DFT results

compound	space group	functional	avg. Im ε_inter for λ from 800 to 2500 nm
WCoRuIr	Pmmm	r2SCAN meta-GGA	61
Sc₈SiAs₃Te₄	R-3m	r2SCAN meta-GGA	4.4
Y₂HfPt₂	P4/mbm	r2SCAN meta-GGA	33
Pd₈AlGe₂	C2/m	r2SCAN meta-GGA	35
ZrGeAs	P4/nmm	r2SCAN meta-GGA	18
MgRh3Ir2	C2/m	r2SCAN meta-GGA	89
ScCoIr₂B₂	Cmmm	r2SCAN meta-GGA	26
Pd₁₂In₃Sn	P4/mmm	r2SCAN meta-GGA	30
HfZrGe	I4/mmm	r2SCAN meta-GGA	30
Zr₄InC₂As	P-6m2	r2SCAN meta-GGA	19
VMn₃Co₄	I4/mmm	r2SCAN meta-GGA	45
V₄W₅Cr	P4/mmm	r2SCAN meta-GGA	33
Pd₅TlSe	P4/mmm	r2SCAN meta-GGA	35
Hf3Se4	P63/m	r2SCAN meta-GGA	25
La2Cu2Si	Cmmm	r2SCAN meta-GGA	38
Zr2CBi	R3m	r2SCAN meta-GGA	31